According to DFT-r2SCAN, monoclinic InAl7N8 (space group Cm) has a ⟨ε_static⟩ of 8.6, an average polar optical phonon energy ħω_po of 105 meV and a mean phonon energy of 62 meV.